{"formula": "SnAuYS3", "sg": "Pnma", "case": "T/K = 300", "xc": "r2SCAN meta-GGA", "κL ∥ a (within one 100 nm grain) [W m-1 K-1]": 0.68, "phonon thermal conductivity in the b direction inside one 100 nm grain [W m-1 K-1]": 1.4, "grain-interior phonon thermal conductivity parallel to c at 100 nm grain size [W m-1 K-1]": 0.71}